Li2GeF6 [P321, No. 150] by r²SCAN+rVV10 => unit-cell volume (27 atoms) 271.1 Å³, volume per atom 10.04 Å³